Calculated properties

monoclinic Nb₆C₅ by HISS+SOC → theoretical band gap 0.00 eV; vs experiment: Nb6C5 (phase not stated): band gap 0 eV (a metal, no gap)
MnCr₄Te₈ (space group R-3m) by HSE06 hybrid DFT → theoretical band gap 0.00 eV
SiAsH (space group P3m1) by TASK → theoretical band gap 2.97 eV
Au₂AgPd₇Sn₂ (space group Cm) by HSE03+SOC → theoretical band gap 0.00 eV
Y6Cu8P8O3 (space group C222) by HSE06 hybrid DFT → theoretical band gap 0.00 eV
K3MnBr5 (space group I4/mcm) by HSE06 hybrid DFT → theoretical band gap 4.73 eV
BaTi₈Sn₇O₂₄ (space group R3) by HSE06 hybrid DFT → theoretical band gap 2.40 eV
Sn₂MoO₆ (space group P4₂/mnm) by HSE06 hybrid DFT → theoretical band gap 1.91 eV